| Crystal | Symmetry | System | Theory | Remark | Result |
|---|---|---|---|---|---|
| BaCaIrGa intermetallic | R3m, no. 160 | - | r²SCAN+rVV10 | - | Ba 5p orbital occupancy per atom 6.0; centroid of the occupied Ba 5p PDOS (E<sub>F</sub> = 0) -14.16 eV; Ir 5d orbital occupancy per atom 8.4; centroid of the occupied Ir 5d PDOS (E<sub>F</sub> = 0) -2.48 eV; Ga 4s orbital occupancy per atom 1.5; centroid of the occupied Ga 4s PDOS (E<sub>F</sub> = 0) -6.86 eV |
| Al<sub>15</sub>BiC<sub>8</sub>S<sub>8</sub> | C2, no. 5 | - | r²SCANh | - | theoretical VBM–CBM gap 0.70 eV |
| cesium actinium oxide Cs<sub>4</sub>AcO<sub>4</sub> | C2/m, no. 12 | - | r²SCAN+rVV10 shifted to the HSE06 gap | - | photon energy hν at the 10 per micron onset of direct absorption 1.25 eV; maximum theoretical PV efficiency for a 0.5-micrometer-thick absorber (direct absorption only) 27.2 % |
| calcium gold antimonide CaAuSb | P6<sub>3</sub>/mmc, no. 194 | p-type carriers | r²SCAN with spin–orbit coupling | The undoped crystal's own electrons and holes change the coefficient by 10 μV/K or more up to 10²⁰ per cm³ at 300 K, up to 10²⁰ at 600 K and up to 10²⁰ at 900 K, and the second set's often at heavier doping and lower temperature too. Those values, of which some even have their sign reversed, hang on the overlap, and on giving electrons and holes the same relaxation time. r2SCAN can close a real gap | thermoelectric power at 600 K and a carrier density of 1e+18 cm⁻³ 5 μV/K; thermoelectric power at 600 K and a carrier density of 1e+19 cm⁻³ 8 μV/K; thermoelectric power at 600 K and a carrier density of 1e+20 cm⁻³ 18 μV/K; thermoelectric power at 600 K and a carrier density of 1e+21 cm⁻³ 28 μV/K |
| cesium vanadium sulfide Cs<sub>4</sub>VS<sub>4</sub> | P4<sub>2</sub>/nmc, no. 137 | - | r²SCAN+rVV10 | - | width of the fully spin-polarized energy window below the VBM 1.56 eV; width of the fully spin-polarized energy window above the CBM 0.75 eV |
| calcium zinc germanide CaZnGe<sub>2</sub> | P2<sub>1</sub>/m, no. 11 | - | r²SCAN | - | ρλ product along the least favorable axis 41.1 ×10⁻¹⁶ Ω m² |
| Cs<sub>2</sub>N<sub>4</sub>O<sub>14</sub>U | P2<sub>1</sub>/c, no. 14 | (001) facet | r²SCAN+rVV10 | - | surface energy σ 0.22 J m⁻² |
| Cl<sub>3</sub>H<sub>2</sub>Tl | C2/c, no. 15 | - | r²SCAN | - | Tl 6s orbital occupancy per atom 2.0; occupied Tl 6s band center relative to the valence band maximum -2.68 eV; Tl 6p orbital occupancy per atom 0.6; H 1s orbital occupancy per atom 0.5; occupied H 1s band center relative to the valence band maximum -5.16 eV; Cl 3p orbital occupancy per atom 5.4 |
| AlGaN<sub>4</sub>SiZn | I-4, no. 82 | (112) facet | r²SCAN | may be polar | surface energy σ 3.10 J m⁻² |
| Ru<sub>2</sub>VIn intermetallic | P4/mmm, no. 123 | - | r²SCAN | - | mean Bader basin volume V<sub>Bader</sub> of Ru 17.6 Å^3; mean Bader basin volume V<sub>Bader</sub> of V 9.1 Å^3; mean Bader basin volume V<sub>Bader</sub> of In 15.2 Å^3 |
| titanium germanide TiGe<sub>2</sub> | P6<sub>2</sub>22, no. 180 | (0001) facet, top layer TiGe<sub>2</sub>, then TiGe<sub>2</sub> | r²SCAN | - | isotropic part of the surface stress tensor (positive for tension) 2.2 N/m |
| barium zinc nickel fluoride BaZnNiF<sub>7</sub> | P2<sub>1</sub>/c, no. 14 | - | HSE | - | theoretical VBM–CBM gap 2.94 eV |
| AcHO | R-3m, no. 166 | (10-10) facet, 7.2 Å film | r²SCAN | - | theoretical min. direct gap 2.941 eV |
| Tl2HgSnS4 | I-42m | - | r²SCAN+rVV10 shifted to the HSE06 gap | - | long-wavelength refractive index 2.80; optical dielectric constant 7.81; index of refraction at 589 nm 3.15; optical birefringence (λ → ∞) 0.183; birefringence (λ = 589 nm) 0.131; photon energy hν at the 1 per micron onset of direct absorption 2.35 eV |
| NbMoB | Cmcm | - | r²SCAN with the coupling to phonons | - | Sommerfeld coefficient γ (r2SCAN, SOC-corrected where applicable) 3.47 mJ/(mol K²) |
| cesium sodium arsenide Cs<sub>2</sub>NaAs<sub>7</sub> | P2<sub>1</sub>/c, no. 14 | - | r²SCAN+rVV10 shifted to the HSE06 gap | - | theoretical absorption onset energy minus bandgap 0.15 eV; photon energy hν at the 10 per micron onset of direct absorption 2.55 eV; α at 589 nm (direct transitions only) 0.00 per μm; maximum theoretical PV efficiency for a 0.5-micrometer-thick absorber (direct absorption only) 15.9 % |